DFT results

HSE predicts that the (11-20) surface of KZn4P3 (space group R-3m) (8.0 Å film) has a surface energy γ of 0.5 J m-2.
HSE gives the (0001) surface of Sc4Co2Cu (space group R-3m) (14.1 Å film) (remark: doubtful: it includes the strain energy of another functional's geometry) a surface energy γ of 1.2 J m-2.